First-principles data

When Zr2HgSn (P4/mmm) is calculated with DFT (r2SCAN), the mean density of states in a window of roughly ±0.2 eV centred on EF is 0.702 states/eV per atom and the mean Fermi velocity ⟨vF⟩ is 4.265 10⁵ m/s.

When Co3Rb2S4 (No. 72) is calculated with DFT (r2SCAN), the E_above_hull is 0.0 meV atom⁻¹, the E_coh is 3.90 eV atom⁻¹ and the mass per unit volume is 3.85 g/cm3.

We ran r2SCAN+DMFT at 600 K with a fixed double counting, paramagnetic on MnMgSc4 (No. 216) (double counting: fixed, bands: r2scan, kelvin: 600) and found that its DMFT-calculated electronic gap of the paramagnet is 0.0 eV, its max. long-lived local moment mz (DMFT, PM phase) is 1.39 μ_B and its largest unscreened (instantaneous) local moment along one axis within DMFT is 2.44 μ_B.

When TiPd6Al2 (C2/m) is calculated with DFT (r2SCAN), the imaginary part of the interband dielectric function at 0.5 eV is 80, the imaginary part of the interband dielectric function at 0.75 eV is 56, the imaginary part of the interband dielectric function at 1 eV is 41, the imaginary part of the interband dielectric function at 1.25 eV is 31, the imaginary part of the interband dielectric function at 1.5 eV is 31 and the imaginary part of the interband dielectric function at 2 eV is 26.

We ran r2SCAN+U on GeWO4 (No. 15) and found that its average Bader charge of Ge is 1.50 e, its average Bader charge of W is 3.11 e and its average Bader charge of O is -1.15 e.

When OsTl3K3O8 (No. 12) is calculated with hybrid DFT (HSE06), the calculated VBM–CBM gap is 1.2 eV.

We ran G0W0 from r2SCAN on Mg2AlCr3S8 (R-3m) (start: r²SCAN) and found that its fundamental gap from single-shot GW on top of r²SCAN is 2.89 eV, its minimum spin-conserving direct band gap (r2SCAN+G0W0) is 2.96 eV, its CBM spin splitting (G0W0, r²SCAN starting point) is 0.00 eV and its exchange splitting of the valence band maximum from G₀W₀ on top of r²SCAN is 0.00 eV.

We ran DFT (r2SCAN) on Mg2Cu3Zn (P63/mmc) and found that its real part ε1 of the complex permittivity for 633 nm light is -19 and its imaginary permittivity ε″ at 633 nm is 15.

We ran DFT (r2SCAN) on Al2Pd3La (No. 191) and found that its closest Pd–Al contact distance is 2.56 angstrom and its closest La–Al contact distance is 3.27 angstrom.

When a film of NbAs2(001) on CoSi2(111) is calculated with r2SCAN+rVV10, the work of separation is 3.10 J m⁻², the shortest interatomic distance across the interface is 2.51 angstrom and the work function of NbAs2 minus that of CoSi2 is -1.23 eV.

When Mg3SnO4 (No. 115) is calculated with DFT (r2SCAN), the lowest optical phonon frequency at Γ (imaginary shown as negative) is -150.6 cm^-1.

We ran DFT (r2SCAN) on In3Ag2Ca (No. 71) and found that its reflectivity (450 nm) is 71 %, its reflectivity (550 nm) is 75 %, its reflectivity (633 nm) is 76 % and its reflectivity (650 nm) is 76 %.